Calculated properties

Within HSE06+SOC, electrons in Cd3Se4TeZn2 [No. 44] is found to have a peak τ-scaled power factor σS²/τ at 300 K of 1.3 ×10¹⁰ W/(m K² s), a peak τ-scaled power factor σS²/τ at 600 K of 3.7 ×10¹⁰ W/(m K² s) and a peak τ-scaled power factor σS²/τ at 900 K of 6.6 ×10¹⁰ W/(m K² s).
Within r²SCAN+SOC, holes in LaO12Sr3Ta3 [No. 160] is found to have a peak τ-scaled power factor σS²/τ at 300 K of 15 ×10¹⁰ W/(m K² s), a peak τ-scaled power factor σS²/τ at 600 K of 27 ×10¹⁰ W/(m K² s) and a peak τ-scaled power factor σS²/τ at 900 K of 32 ×10¹⁰ W/(m K² s).
Holes in SrMgSi [Pnma] was studied in HSE06+SOC, where its largest ratio of power factor to scattering time at 300 K with a thermopower of at least 100 μV/K in magnitude equals 7.0 ×10¹⁰ W/(m K² s).
Within HSE06+SOC, electrons in C2H3KN8O2 [No. 2] is found to have a peak τ-scaled power factor σS²/τ at 300 K of 7.6 ×10¹⁰ W/(m K² s), a peak τ-scaled power factor σS²/τ at 600 K of 9.0 ×10¹⁰ W/(m K² s) and a peak τ-scaled power factor σS²/τ at 900 K of 8.2 ×10¹⁰ W/(m K² s).
Electrons in cadmium silicon phosphide chalcopyrite was studied in r²SCAN+SOC, where its peak τ-scaled power factor σS²/τ at 300 K equals 8.4 ×10¹⁰ W/(m K² s), its peak τ-scaled power factor σS²/τ at 600 K equals 27 ×10¹⁰ W/(m K² s) and its peak τ-scaled power factor σS²/τ at 900 K equals 52 ×10¹⁰ W/(m K² s).
Holes in uranyl selenite [No. 11] was studied in HSE06+SOC, where its peak τ-scaled power factor σS²/τ at 300 K equals 8.6 ×10¹⁰ W/(m K² s), its peak τ-scaled power factor σS²/τ at 600 K equals 17 ×10¹⁰ W/(m K² s) and its peak τ-scaled power factor σS²/τ at 900 K equals 24 ×10¹⁰ W/(m K² s).
Holes in Cd2Hg2MgSe5 [No. 119] was studied in r²SCAN+SOC (remark: The undoped crystal's own electrons and holes change the coefficient by 10 μV/K or more up to 10¹⁸ per cm³ at 600 K and up to 10¹⁹ at 900 K, and the second set's often at heavier doping and lower temperature too. Those values, of which some even have their sign reversed, hang on the gap, and on giving electrons and holes the same relaxation time. r2SCAN usually makes a gap too narrow. HSE06 gives these bands a gap of 0.87 eV), where its peak τ-scaled power factor σS²/τ at 300 K equals 6.4 ×10¹⁰ W/(m K² s), its peak τ-scaled power factor σS²/τ at 600 K equals 17 ×10¹⁰ W/(m K² s) and its peak τ-scaled power factor σS²/τ at 900 K equals 29 ×10¹⁰ W/(m K² s).
Within HSE06+SOC, holes in Al2As2CaO7 [No. 155] (remark: The holes are so heavy that they may hop rather than move in bands, which the calculation assumes) is found to have a peak τ-scaled power factor σS²/τ at 300 K of 14 ×10¹⁰ W/(m K² s), a peak τ-scaled power factor σS²/τ at 600 K of 20 ×10¹⁰ W/(m K² s) and a peak τ-scaled power factor σS²/τ at 900 K of 23 ×10¹⁰ W/(m K² s).
Within r²SCAN+SOC, electrons in HgZnTe2 [P-4m2] (remark: The undoped crystal's own electrons and holes change the coefficient by 10 μV/K or more up to 10¹⁸ per cm³ at 900 K, and the second set's often at heavier doping and lower temperature too. Those values hang on the gap, and on giving electrons and holes the same relaxation time. r2SCAN usually makes a gap too narrow. HSE06 gives these bands a gap of 0.67 eV) is found to have a peak τ-scaled power factor σS²/τ at 300 K of 0.73 ×10¹⁰ W/(m K² s), a peak τ-scaled power factor σS²/τ at 600 K of 3.1 ×10¹⁰ W/(m K² s) and a peak τ-scaled power factor σS²/τ at 900 K of 8.8 ×10¹⁰ W/(m K² s).
Within r²SCAN+SOC, electrons in Ge2MgSe3 [No. 71] (remark: The undoped crystal's own electrons and holes change the coefficient by 10 μV/K or more up to 10¹⁹ per cm³ at 900 K, and the second set's often at heavier doping and lower temperature too. Those values hang on the gap, and on giving electrons and holes the same relaxation time. r2SCAN usually makes a gap too narrow. HSE06 gives these bands a gap of 0.88 eV) is found to have a peak τ-scaled power factor σS²/τ at 300 K of 36 ×10¹⁰ W/(m K² s), a peak τ-scaled power factor σS²/τ at 600 K of 110 ×10¹⁰ W/(m K² s) and a peak τ-scaled power factor σS²/τ at 900 K of 180 ×10¹⁰ W/(m K² s).
Electrons in InGaSb2 [I-42d] was studied in r²SCAN+SOC (remark: The undoped crystal's own electrons and holes change the coefficient by 10 μV/K or more up to 10¹⁸ per cm³ at 600 K and up to 10¹⁹ at 900 K, and the second set's often at heavier doping and lower temperature too. Those values hang on the gap, and on giving electrons and holes the same relaxation time. r2SCAN usually makes a gap too narrow. HSE06 gives these bands a gap of 0.39 eV), where its peak τ-scaled power factor σS²/τ at 300 K equals 8.6 ×10¹⁰ W/(m K² s), its peak τ-scaled power factor σS²/τ at 600 K equals 29 ×10¹⁰ W/(m K² s) and its peak τ-scaled power factor σS²/τ at 900 K equals 54 ×10¹⁰ W/(m K² s).
Holes in GaH2Na3O9P2 [No. 12] was studied in HSE06+SOC (remark: The holes are so heavy that they may hop rather than move in bands, which the calculation assumes), where its peak τ-scaled power factor σS²/τ at 300 K equals 1.4 ×10¹⁰ W/(m K² s), its peak τ-scaled power factor σS²/τ at 600 K equals 1.2 ×10¹⁰ W/(m K² s) and its peak τ-scaled power factor σS²/τ at 900 K equals 1.6 ×10¹⁰ W/(m K² s).
Electrons in Au2BaGeS2Se2 [No. 5] was studied in HSE06+SOC, where its peak τ-scaled power factor σS²/τ at 300 K equals 5.1 ×10¹⁰ W/(m K² s), its peak τ-scaled power factor σS²/τ at 600 K equals 14 ×10¹⁰ W/(m K² s) and its peak τ-scaled power factor σS²/τ at 900 K equals 25 ×10¹⁰ W/(m K² s).
Electrons in HfLa2O5 [No. 62] was studied in HSE06+SOC, where its largest ratio of power factor to scattering time at 300 K with a thermopower of at least 100 μV/K in magnitude equals 2.9 ×10¹⁰ W/(m K² s) and its largest ratio of power factor to scattering time at 600 K with a thermopower of at least 100 μV/K in magnitude equals 9.2 ×10¹⁰ W/(m K² s).
Electrons in Ag3Bi3Se8Sn [No. 166] was studied in r²SCAN+SOC (remark: The undoped crystal's own electrons and holes change the coefficient by 10 μV/K or more up to 10¹⁹ per cm³ at 300 K, up to 10²⁰ at 600 K and up to 10²⁰ at 900 K, and the second set's often at heavier doping and lower temperature too. Those values, of which some even have their sign reversed, hang on the gap, and on giving electrons and holes the same relaxation time. r2SCAN usually makes a gap too narrow. HSE06 gives these bands a gap of 0.45 eV), where its largest ratio of power factor to scattering time at 300 K with a thermopower of at least 100 μV/K in magnitude equals 3.0 ×10¹⁰ W/(m K² s) and its largest ratio of power factor to scattering time at 600 K with a thermopower of at least 100 μV/K in magnitude equals 17 ×10¹⁰ W/(m K² s).
Electrons in 1T-platinum disulfide [No. 164] was studied in HSE06+SOC, where its largest ratio of power factor to scattering time at 300 K with a thermopower of at least 100 μV/K in magnitude equals 49 ×10¹⁰ W/(m K² s).